Simulation summary

Task: estimate the PET-MAD-S 1.6 (machine-learned potential) result for orthorhombic dicesium trisulfide (space group Cmc21).
Answer: cell volume V (20 atoms) 696.0 Å³ and volume per atom 34.80 Å³

Q: What does SevenNet-0 (machine-learned potential) give for monoclinic BaNiSn (space group C2/m)?
A: The cell volume V (Z = 4) is 339.5 Å³.

Task: estimate the PBEsol result for tetragonal LaCu2GeSi (space group I4mm).
Answer: cell volume V (Z = 2) 170.6 Å³

Task: estimate the PBEsol result for Ca2AlTaO6 (space group P21/c).
Answer: cell volume V 220.0 Å³, number of formula units Z 2 and volume per atom 11.00 Å³

Task: estimate the MACE-MPA-0 (machine-learned potential) result for 2H-copper scandium oxide.
Answer: cell volume V 104.5 Å³, number of atoms in the cell 8 and volume per atom 13.06 Å³

Task: estimate the r²SCAN+rVV10 result for hexagonal BaCoN (space group P63/mmc).
Answer: cell volume V 142.4 Å³ and number of formula units Z 2

Task: estimate the MACE-MPA-0 (machine-learned potential) result for rock-salt HfN (space group Fm-3m).
Answer: cell volume V (8 atoms) 93.18 Å³

Task: estimate the r²SCAN result for monoclinic aluminum molybdate.
Answer: cell volume V (136 atoms) 2035 Å³ and volume per atom 14.96 Å³

Task: estimate the r²SCAN+SOC result for cubic MgZrAuAg (space group F-43m).
Answer: cell volume V 298.9 Å³ and number of atoms in the cell 16

Q: What does r²SCAN+SOC give for orthorhombic CuInSSe (space group I212121)?
A: The cell volume V (Z = 4) is 365.1 Å³.

Q: What does PBE give for tetragonal gallium antimonide (space group I-4m2)?
A: The cell volume V (4 atoms) is 99.49 Å³ and the volume per atom is 24.87 Å³.

Task: estimate the HSE12s result for tetragonal RaAuOF (space group P4/nmm).
Answer: cell volume V (Z = 2) 146.2 Å³

Q: What does r²SCAN give for rhombohedral Nb5Fe3 (space group R-3m)?
A: The cell volume V (hexagonal axes) is 376.8 Å³ and the number of atoms in the cell is 24.

Task: estimate the MACE-MPA-0 (machine-learned potential) result for tetragonal RhCu2Al4 (space group I4/mmm).
Answer: cell volume V 206.7 Å³ and number of formula units Z 2

Q: What does PBEsol give for monoclinic AuCu2SbO4 (space group P2/m)?
A: The cell volume V (Z = 1) is 105.1 Å³ and the volume per atom is 13.14 Å³.

Q: What does PBE give for TlInClBr (space group P4mm)?
A: The cell volume V is 126.4 Å³ and the number of atoms in the cell is 4.